* Y₄ZnGa₃ in P4/mmm, #123: r²SCAN optical dielectric constant (real part, 633 nm) -0.87, imaginary permittivity ε″ at 633 nm 29
* Sr₃P₂S₈ in P3̄m1, #164: r²SCAN atomic volume 23.9 Å^3/atom
* Zn₂SSe in Cmc2₁, #36: PBEsol relative energy vs. Pm ordering 2.105 meV per atom
* CuAlSiSe4 in I-4: r²SCAN elastic constant C11 69.1 GPa, elastic constant C12 23.0 GPa, elastic constant C13 40.3 GPa, elastic constant C33 72.1 GPa, elastic constant C44 40.6 GPa, elastic constant C66 29.7 GPa